Crystal; Space group; Theory; Remark; Formation energy [eV/atom]
Cs2GeSbS4I; P21; r2SCAN+rVV10; -; -0.96
MoWTe₃Se; P-6m2; r2SCAN+rVV10; -; -0.30
AgBaSe₂; P4/nmm; r2SCAN+rVV10; -; -1.21
La3YCo8P8; P4/mmm; r²SCAN; -; -1.02
Co₂NbMg; Fm-3m; HSE; doubtful; -0.11
Pd₂Sr₃Ba₂; C2/m; r²SCAN; -; -0.38
Zn₆Zr₂Sc; P6/mmm; r²SCAN; -; -0.37
SrGeF₆; Fm-3m; WC; -; -3.07
Pd₃Sb; Pm-3m; RPA@r2SCAN; -; -0.41
Bi₂Y₄AsTe; P2/m; r2SCAN+rVV10; -; -1.42
AlHg₂AgTe₄; I-42m; DFT-LDA; -; -0.23
Sn₄Fe₃; C2/m; r²SCAN; -; 0.12
Co₂Zr₂TiHfSi₄; C222; N12; -; -0.78
Sn₂Zn₃Ni₂; P6₃/mmc; r²SCAN; -; -0.19
Pt₄AsP₆N; P1; GGA-PBEsol; -; -0.54
RbCuZrS3; Cmcm; GGA-PBE; -; -1.29